Simulation summary

Within DFT (r2SCAN), Au3Zn5 (space group C2/m) is found to have a permittivity at 633 nm (ε1) of -24 and a permittivity at 633 nm (ε2) of 38.
A substitutional S impurity at the P site in CaCuP (calcium copper phosphide) (space group P63/mmc) was studied in r2SCAN with HSE06 band edges, where its transition level above valence band (+1/0) equals 0.38 eV and its transition level below conduction band (+1/0) equals 0.03 eV.